First-principles data

1. Rb2KAs (Fm-3m, cubic): r2SCAN+rVV10 static k value 19.0
2. WIr2Cu (P4/mmm, tetragonal), on the lattice of WIr2Al: DFT-LDA DOS near E_F (about ±0.2 eV) 0.759 states/eV per atom, average electron speed at the Fermi level 5.470 10⁵ m/s
3. Rh2S3 (R-3c, rhombohedral): r²SCAN ΔH_f -0.63 eV per atom; vs experiment: Rh2S3 (Pbcn): formation enthalpy = -262.8 kJ/mol (298 K)
4. Li2AuCl3 (R-3m, rhombohedral): HSE calculated band gap E_g 4.36 eV
5. epsilon-TiH2 (I4/mmm, tetragonal): r²SCAN ΔH_f -0.54 eV per atom; vs experiment: formation enthalpy = -144.3 kJ/mol (298.15 K)
6. KLiZnSe2 (I-4m2): HSE calculated lowest direct bandgap 2.92 eV
7. KLiO (P63/mmc): HSE ΔH_f -1.34 eV per atom
8. Ge2OF5 (C2/m): GGA-PBE (remark: doubtful) directional harmonic mean hole mass ⟨1/m_h*⟩⁻¹ 2.190 m_0
9. Ta2WOs3Si3 (Ima2, orthorhombic): GGA-PBE crystal density 15.02 g/cm^3, atomization energy per atom 7.45 eV per atom, N(E_F) 0.55 per eV per atom
10. WP (I4_1md, tetragonal): GGA-PBEsol ΔH_f -0.46 eV per atom
11. LiGe (P4/mmm, tetragonal): r²SCAN net magnetic moment μ 0.00 μ_B/atom
12. LaSb3F12 (R3m): r2SCAN+D3 net magnetic moment μ 0.00 μ_B/atom
13. rock-salt SrS (Fm-3m, cubic), +3.6% biaxial strain in the (001) plane, other dimensions held: GLLB-SC (remark: doubtful) electron band mass 0.47 m_0
14. zinc-blende CdS (F-43m, cubic), at 4 GPa: SCAN calculated band gap E_g 1.58 eV; vs experiment: CdS (sphalerite, F-43m) at ambient pressure: band gap = 2.4 eV
15. EuPd (Cmcm, orthorhombic): r²SCAN V/N 24.8 Å³ per atom
16. VCoOsZn (P4/nmm, tetragonal): r²SCAN K_0 219 GPa